Calculated properties

At the r2SCAN+U level, a neutral O vacancy in La2Ni2O5 in C2/c (site 8f at 0.23 0.04 0.98, O-rich) shows a net moment change of 0.0 μ_B.
According to r2SCAN+rVV10, a neutral Mg vacancy in MgHgTe2 in R3m (Mg-rich) has a net moment change of 0.0 μ_B.